Within SG4, Cs3Na3Bi2 (P3m1) is found to have a conventional cell volume of 349.8 Å³, a number of atoms in the cell of 8 and a volume per atom of 43.72 Å³.